LDA predicts that zinc-blende InP in F-43m has a unit cell volume (8 atoms) of 196.5 Å³ and a volume per atom of 24.56 Å³.
r2SCAN gives Y2MgPdO6 in P21/c a volume of the conventional unit cell of 227.6 Å³ and a number of atoms in the cell of 20.
PET-OMat-S (machine-learned potential) gives tetragonal MnPd4Al5 in No. 123 a unit-cell volume (10 atoms) of 142.8 Å³.
PBE predicts that hexagonal ErFe4C in No. 191 has a cell volume of 148.7 Å³ and a number of formula units Z of 2.
r2SCAN+rVV10 gives hexagonal titanium(II) sulfide in No. 187 a unit cell volume of 29.42 Å³ and a number of atoms in the cell of 2.
HSE06 gives LiRuF6 in R-3 a volume of the conventional unit cell (hexagonal axes) of 330.3 Å³ and a number of atoms in the cell of 24.
PBEsol predicts that orthorhombic Sc2Ag2Al in No. 65 has a unit-cell volume of 187.4 Å³ and a number of atoms in the cell of 10.
rev-vdW-DF2 predicts that orthorhombic Hf2PtSi in No. 38 has a cell volume of 145.2 Å³ and a number of atoms in the cell of 8.
r2SCAN+rVV10 gives Mn2(CN2)S2 in C2/m a cell volume of 210.1 Å³, a number of atoms in the cell of 14 and a volume per atom of 15.01 Å³.
r2SCAN+rVV10 predicts that orthorhombic Cs2PdCl2F2 in No. 65 has a cell volume V (Z = 2) of 379.8 Å³ and a volume per atom of 27.13 Å³.
HSE06 predicts that AlGeO3 in C2/m has a cell volume V (20 atoms) of 211.6 Å³ and a volume per atom of 10.58 Å³.
PBEsol gives ScTaO4 in Cmc21 a conventional cell volume of 303.8 Å³ and a number of formula units Z of 4.
PET-OMat-S (machine-learned potential) gives tetragonal STO in No. 99 a unit cell volume of 61.70 Å³ and a number of formula units Z of 1.
MACE-MPA-0 (machine-learned potential) gives Mo5WIr4Ni2 in Cm a conventional cell volume of 344.6 Å³ and a number of formula units Z of 2.
PBEsol gives Ba3In2Se6 in I4/mmm a unit cell volume (Z = 2) of 688.3 Å³.
PBE+D3(BJ) predicts that TaSTe in P-6m2 has a unit cell volume (6 atoms) of 129.0 Å³.
r2SCAN predicts that cubic AgMn4Se8 in No. 216 has a conventional cell volume (52 atoms) of 1165 Å³.
r2SCAN+rVV10 predicts that Mg5Se4S in R-3m has a unit-cell volume (hexagonal axes, 30 atoms) of 591.3 Å³.
PBE gives rhombohedral Ga7AsP3Sb3 in No. 146 a unit cell volume (hexagonal axes, Z = 3) of 1041 Å³.
SevenNet-l3i5 (machine-learned potential) gives orthorhombic Ba2SbAsO7 in No. 74 a cell volume V (44 atoms) of 638.5 Å³ and a volume per atom of 14.51 Å³.
SevenNet-l3i5 (machine-learned potential) gives Ni3Sn-type Ti3In a unit cell volume (Z = 2) of 145.3 Å³.
r2SCAN+rVV10 gives orthorhombic HfGeTi2O8 in No. 25 a cell volume (Z = 1) of 130.4 Å³.
PBEsol gives trigonal TiSi3NbC5 in No. 156 a cell volume of 115.8 Å³ and a number of atoms in the cell of 10.
SevenNet-0 (machine-learned potential) predicts that B2 MgLi in Pm-3m has a unit cell volume (2 atoms) of 40.36 Å³.